Computed values

Crystal & Space group & Theory & Result \\
\hline
tetragonal Pr-Cu-Bi compound Pr2CuBi4 & P-4m2, tetragonal & r2SCAN+rVV10 & cell volume V (Z = 1) 202.0 Å³ \\
monoclinic Pd2F5 (palladium fluoride) & C2, monoclinic & r²SCAN & cell volume V 373.5 Å³; number of atoms in the cell 28 \\
rock-salt HfC & Fm-3m & r²SCAN & cell volume V (8 atoms) 99.94 Å³; volume per atom 12.49 Å³ \\
tetragonal Fr2K2OCl2 & I4/mmm, tetragonal & GGA-PBEsol & cell volume V 466.8 Å³; number of formula units Z 2; volume per atom 33.35 Å³ \\
LaAg4Zn2 & I4/mmm & HSE & cell volume V (Z = 2) 273.9 Å³ \\
rock-salt AgF & Fm-3m, cubic & rVV10 & cell volume V 123.4 Å³; number of formula units Z 4 \\
CdCrSeTe & R3m & GGA-PBEsol & cell volume V (hexagonal axes, Z = 3) 335.8 Å³ \\
TiRh2In & Fm-3m & TM & cell volume V (16 atoms) 247.8 Å³ \\
tetragonal W-Cu compound WCu & P4/nmm, tetragonal & GGA-PBEsol & cell volume V 55.46 Å³; number of formula units Z 2; volume per atom 13.87 Å³ \\
orthorhombic Au7Al4S10 (gold aluminum sulfide) & Ibam, orthorhombic & r²SCAN & cell volume V 1897 Å³; number of formula units Z 4 \\
NaLiSe2 & P-6m2 & HSE & cell volume V 93.04 Å³; number of formula units Z 1 \\
cubic Hf-Sc-Ir compound HfScIr2 & Fm-3m, cubic & CHGNet 0.3.0 (machine-learned potential) & cell volume V 278.5 Å³; number of formula units Z 4 \\